Calculated properties

r2SCAN gives Ta₆TeS₃ [Amm2] (remark: doubtful: it includes the strain energy of another functional's geometry) a mixing energy relative to Ta₃Te₂ and Ta₃S₂ in the I4/mmm structure of -8.263 meV/atom.